Calculated properties

crystal  symmetry  system  method  remark  result
tetragonal Ta9VO25 (tantalum vanadium oxide)  I-4, No. 82  vanadium antisite on the Ta site, 8g site at (0.12, 0.68, 1.0)  r²SCAN with HSE06 band edges  -  emission FWHM at 300 K for hole capture in charge state -1 0.67 eV
Ni15AlGe4  P4/mmm  -  r2SCAN  -  Ge 4p electron count per atom (filled states) 3.0; Ge 4p-band center vs. EF (occupied states) -4.98 eV
LaCrO4F  C2/m  -  r2SCAN  -  hole effective mass at 7° from the c axis 3.3 m_0; hole effective mass mh* at 7° from the (100) normal 9.9 m_0; mh* along b 47 m_0
hexagonal intermetallic Au2Ga3  P6_3/mmc, No. 194  -  r2SCAN  -  bulk modulus K 97 GPa
rhombohedral Bi2GeSe4  R-3m, No. 166  -  GW (G0W0 from r²SCAN)  -  calculated min. direct gap 0.86 eV; renormalisation factor Z at the valence-band maximum 0.76; quasiparticle weight at the conduction band minimum 0.79; calculated band gap with SOC 0.38 eV; calculated lowest direct energy gap with spin–orbit effects 0.38 eV
tetragonal CsThIr4Si4 (cesium thorium iridium silicide)  P4/mmm, No. 123  -  r2SCAN  -  calculated band gap 0.0 eV
tetragonal ScRu2IrC (scandium ruthenium iridium carbide)  P4/mmm, No. 123  -  r2SCAN  -  N(EF) with SOC 0.29 per eV per atom; cohesive energy including spin-orbit coupling 6.41 eV/atom
orthorhombic Ba4CaCu2O9C  Amm2, No. 38  -  r2SCAN  -  electron m* (∥ b) 0.68 m_0; electron effective mass me* along the c direction 0.73 m_0
triclinic AuCH5SBr3  P1, No. 1  -  r²SCAN+rVV10  -  N(EF) with SOC 0.05 per eV per atom
orthorhombic intermetallic Rh2IrPt2  Immm, No. 71  -  r2SCAN  -  Rh 4d contribution to N(EF) in states per eV per Rh atom 1.44; Ir 5d contribution to N(EF) in states per eV per Ir atom 1.15; Pt 5d contribution to N(EF) in states per eV per Pt atom 1.10
Pnma GeSe(001) on Pbca HfO2(010)  -  -  r²SCAN+rVV10  -  work of separation per unit area 0.531 J/m2; minimum distance across the interface d_min 1.93 Å; interfacial dipole 0.0502 eV
Ca4Mg[B4O6(OH)6](CO3)2  C2/m  electrons  r²SCAN + spin-orbit coupling  -  Seebeck coefficient at 900 K and a carrier concentration of 1e+18 cm⁻³ -682 μV K⁻¹; Seebeck coefficient at 900 K and a carrier concentration of 1e+19 cm⁻³ -484 μV K⁻¹; Seebeck coefficient at 900 K and a carrier concentration of 1e+20 cm⁻³ -286 μV K⁻¹; Seebeck coefficient at 900 K and a carrier concentration of 1e+21 cm⁻³ -85 μV K⁻¹
rhombohedral Li3VO4·6H2O  R3, No. 146  absolute temperature 300 K  r2SCAN  -  cubic force at classical thermal amplitudes (% of harmonic) 21
orthorhombic intermetallic Hf2Pb  Cmcm, No. 63  -  PBEsol  without LO-TO splitting  top zone-centre optical mode 156 cm-1
orthorhombic intermetallic Th2Al7  Pbam, No. 55  -  r2SCAN  -  bulk modulus K 90 GPa
tetragonal intermetallic NbVPt6  P4/mmm, No. 123  -  r2SCAN  -  Nb 4d contribution to N(EF) in states per eV per Nb atom 0.64; V 3d contribution to N(EF) in states per eV per V atom 1.23; Pt 5d contribution to N(EF) in states per eV per Pt atom 0.25
Ga3AlO6  R-3  -  r²SCAN, of the electrons alone, at long wavelengths  -  birefringence 0.025; refr. index 1.936
monoclinic intermetallic NiAl4  C2/c, No. 15  -  r2SCAN  -  N(EF) 0.32 per eV per atom
trigonal Li2TiF6 (lithium titanium fluoride)  P-31m, No. 162  -  LDA  -  orientationally averaged electronic relative permittivity εr,∞ 2.609; polarization-averaged long-wavelength refractive index 1.615; double refraction (ne − no) 0.019
cubic intermetallic La4IrAl  F-43m, No. 216  -  r2SCAN  -  La 5d contribution to N(EF) in states per eV per La atom 1.00; La 4f contribution to N(EF) in states per eV per La atom 0.11; Ir 5d contribution to N(EF) in states per eV per Ir atom 0.29; Al 3p contribution to N(EF) in states per eV per Al atom 0.42
tetragonal Al4GaP2As3  I-4m2, No. 119  -  PBEsol  -  formation enthalpy -0.5 eV/atom
half-Heusler NiTiSb  -  -  r²SCAN+rVV10  -  bulk modulus K 138 GPa
orthorhombic PdK3HS2O6Cl2  Cmc2_1, No. 36  -  r2SCAN  -  EFG Vzz (H) 0.56 ×10²¹ V/m²; (Vxx − Vyy)/Vzz at the H site 0.93; H quadrupolar coupling constant CQ (absolute value) 0.039 MHz; max. NQR freq. (H) 0.038 MHz; EFG Vzz (S) -8.83 ×10²¹ V/m²; (Vxx − Vyy)/Vzz at the S site 0.43
(111)-oriented cubic intermetallic PdAu7 surface  Fm-3m, No. 225  -  r²SCAN+rVV10  -  γ_surf 1.3 J/m2
orthorhombic CoSbS  Pca2_1, No. 29  -  r2SCAN  -  Sb quadrupolar coupling constant CQ (absolute value) 484 MHz; max. NQR freq. (Sb) 145 MHz; EFG Vzz (S) 4.47 ×10²¹ V/m²; (Vxx − Vyy)/Vzz at the S site 0.30; S quadrupolar coupling constant CQ (absolute value) 7.50 MHz; max. NQR freq. (S) 3.81 MHz
trigonal MgCl2(0001) on top of chalcopyrite CuAlTe2(103)  -  -  r²SCAN+rVV10 with HSE06 band edges  -  Ev(MgCl2) - Ev(CuAlTe2) -3.31 eV; Ec(MgCl2) - Ec(CuAlTe2) 1.58 eV
orthorhombic intermetallic MgZn10In  Pmmm, No. 47  -  r2SCAN  -  L* value 92; CIELAB a* 0.00; b* value -2; C* 2
L12 Ru3Nb  -  under biaxial strain of -2.4% in the (111) plane, other dimensions fixed  r2SCAN  -  lowest zone-center optical phonon frequency (negative if imaginary) 151.9 cm-1
KAuO2  Pmmm  -  r²SCAN + spin-orbit coupling  -  carrier concentration n = p in the undoped material at 900 K 2e+16 cm^-3
monoclinic LaTa3O9 (lanthanum tantalum oxide)  C2/m, No. 12  -  r2SCAN  -  energy above hull (E_hull) 16 meV per atom; E_coh 7.40 eV/atom; density 7.49 g cm⁻³; ΔEf with SOC -3.296 eV/atom; cohesive energy including spin-orbit coupling 7.29 eV/atom
glassy Zr-La-O (cation ratio Zr:La = 92:8)  -  -  r²SCAN+rVV10  a learned potential made the glass  κ_min (Cahill-Pohl, 300 K) 1.0 W m-1 K-1; high-temperature minimum thermal conductivity (Cahill model) 1.2 W m-1 K-1; P-wave velocity VP 5.87 km/s; transverse acoustic velocity 3.02 km/s
monoclinic intermetallic MnNi3Cu4  C2/m, No. 12  -  r2SCAN  -  mean Mn Bader volume 10.5 Å³; mean Ni Bader volume 11.7 Å³; mean Cu Bader volume 11.2 Å³